DFT results

According to vdW-DF3-opt2, RbH2OF [Pnma] has a calculated energy gap of 5.3 eV.
At the r²SCAN with HSE06 band edges level, a Bi antisite on the Nd site in NdBi2O4I [P4/mmm] (remark: further charges may be stable) shows a PL FWHM (300 K, electron capture, initial charge +1) of 0.49 eV.
At the r²SCAN+rVV10 level, a Cs4PbO3(001) slab [P21] (Cs termination above 2 Cs) (remark: The ionisation energy lies outside the usual range, so it may be wrong) shows a vertical relaxation of surface cesium (negative towards the centre of the slab) of 0.36 Å.
According to HISS, RhZn2Al6 [P-62m] has a bulk modulus B_0 of 98 GPa.
At the vdW-DF3-opt1 level, Sc4BiS3 [Pmmm] shows a density of electronic states g(E) within roughly 0.2 eV on either side of the Fermi level of 0.528 states/eV per atom.
At the HSE06 hybrid DFT level, a Ba2Pd(AsO4)2(001) slab [C2/m] (O termination above O and Ba, from the bulk band edges) shows a surface ionisation energy of 6.6 eV.
At the HSE06 hybrid DFT level, BaYb2Mo4O16 [C2/c] shows a calculated minimum direct band gap of 4.17 eV.
At the r2SCAN meta-GGA level, Zn8Ga2Al [C2/m] shows an ε_2^inter(0.5 eV) of 102, an ε_2^inter(0.75 eV) of 81, an ε_2^inter(1 eV) of 55, an ε_2^inter(1.25 eV) of 43, an ε_2^inter(1.5 eV) of 37 and an ε_2^inter(2 eV) of 31.
At the r2SCAN meta-GGA level, Ba3PtIn2 [C2/c] shows an average Ba Bader charge of 1.13 e, an average Pt Bader charge of -1.62 e and an average In Bader charge of -0.89 e.
According to HSE06 hybrid DFT, the (11-20) surface of rhombohedral CsGeCl3 [R3m] (ending in Cl over CsGeCl, from the bulk band edges) has a surface ionisation energy of 5.3 eV.
According to r2SCAN meta-GGA, Cs2CuAl3F12 [R-3m] has a F 2p orbital occupancy per atom of 5.7 and a centroid of the occupied F 2p PDOS (E_VBM = 0) of -7.54 eV.
At the rVV10 level, P at the Se position (site 1 of 5) in Nb2Mo2S3Se5 [Cm] (substituted fraction x = 1/15) shows a substitution energy E_sub of 1.2 eV.
At the r2SCAN meta-GGA level, Zn3As2O6 [P21/c] shows a B/G of 1.87, a v_l of 3.60 km/s, a v_t of 2.01 km/s, an average acoustic velocity of 2.24 km/s, a Debye temperature θ_D of 268 K and a lower limit of lattice thermal conductivity of 0.68 W m-1 K-1.
At the r²SCAN+U level, Li2UF5 [Pmmn] shows a calculated minimum direct band gap of 2.01 eV and a calculated band gap including spin-orbit coupling of 1.73 eV.
At the AM05 level, Mg3Hg2SeTe4 [R3m] (ε_biax = -2% in the (0001) plane) shows a calculated minimum direct band gap of 0.623 eV.
At the r2SCAN meta-GGA level, LiCuVO4 [Imma] (at 300 K) shows a median mean free path (MFP) of heat-conducting phonons of 10 nm, a median v_g of heat-carrying phonons of 3.3 km/s and a median phonon scattering time for heat-carrying modes of 3.2 ps.